DFT results

L12 Cu3Ag in Pm-3m, interstitial O / r2SCAN / single-atom oxygen binding energy in the host: 1.05 eV / V(host + one O atom) − V(host): 8.7 Å3 / total magnetic moment of the cell with one extra O atom relative to the pristine cell: 0.00 μB
orthorhombic lutetium molybdate, O self-interstitial / r2SCAN / single-atom oxygen binding energy in the host: -1.14 eV / V(host + one O atom) − V(host): 2.2 Å3 / total magnetic moment of the cell with one extra O atom relative to the pristine cell: 0.00 μB